- La2MnNi3Pb4 (P-4m2): HSE (remark: not the ground state) cell volume (Z = 1) 225.3 Å³
- rutile O2Sn (P42/mnm): MS2 volume of the conventional unit cell 72.75 Å³, number of formula units Z 2